First-principles data

WNb$_2$TaO$_8$ (#44) | rev-vdW-DF2 | unit cell volume (24 atoms): 291.4 Å³